First-principles data

Compound; Space group; Method; Result
ScNbB2; Amm2; SevenNet-l3i5 (machine-learned potential); "volume of the conventional unit cell 99.22 Å³; number of atoms in the cell 8"
PtCuAl; P3m1; PBEsol; "volume of the conventional unit cell (Z = 1) 41.55 Å³; volume per atom 13.85 Å³"
Cu2Au2ZrScMg2; P-4m2; PET-OMat-S (machine-learned potential); volume of the conventional unit cell (Z = 1) 141.1 Å³
Cu2Ni3La; P6/mmm; r2SCAN; volume of the conventional unit cell (6 atoms) 86.70 Å³
WC-type NbN; P-6m2; LDA; "volume of the conventional unit cell 20.96 Å³; number of atoms in the cell 2"
Fe3CuLi4O8; R-3m; r²SCAN+U; "volume of the conventional unit cell (hexagonal axes) 431.5 Å³; number of formula units Z 3"
Na4SI2; I4/mmm; HSEsol; "volume of the conventional unit cell 435.5 Å³; number of formula units Z 2; volume per atom 31.11 Å³"
TlAsSe2; P21/c; SCAN; volume of the conventional unit cell (64 atoms) 1822 Å³